HSE06+D3(BJ) predicts that rhombohedral indium telluride (In3Te4) (space group R-3m, No. 166) (+6.75% shear strain between [11-20] and [0001]) has a DOS within ~0.2 eV of EF of 0.189 states/eV per atom, an energy difference ΔE with respect to the unstrained lattice of 8.078 meV/atom and a τ_shear of 1.254 GPa.
DFT (r2SCAN) gives cubic La17Al4Si9N33 (space group F-43m, No. 216) an energy offset between the first and second valence bands of 0.06 eV.